Simulation summary

r2SCAN meta-GGA gives orthorhombic HfMnSi (space group Pnma) a percent change in lattice parameter a per 1% change in volume of 0.33, a per cent change in b-axis length for a unit-cell volume change of 1 per cent of 0.30 and a linear strain along c (%) per 1% increase in volume of 0.37.